Calculations on La8Co2In3 [Pmn21, No. 31] with r2SCAN yield a partial DOS of La 5d states at E_F per eV and La atom of 0.69, a partial DOS of La 4f states at E_F per eV and La atom of 0.076, a partial DOS of Co 3d states at E_F per eV and Co atom of 0.42, a partial DOS of In 5s states at E_F per eV and In atom of 0.016 and a partial DOS of In 5p states at E_F per eV and In atom of 0.33.

With r2SCAN, we obtain for LaPt2Au3 [Imm2] a lanthanum electric field gradient (V_zz) of 1.85 ×10²¹ V/m², a La-site field-gradient asymmetry parameter of 0.79, an unsigned quadrupole coupling constant (QCC) of La of 9.22 MHz and a La NQR frequency ν_NQR (highest line) of 1.84 MHz.

Calculations on SrV3O8 [P21/m, No. 11] with r2SCAN (remark: doubtful) yield an average electron effective mass of 2.77 m0.

Calculations on SrCaMnNbO6 [I-4m2, No. 119] with r2SCAN+U (remark: Some of its fitted couplings may be false, so none of these values can be relied on) yield a θ_CW of -71 K.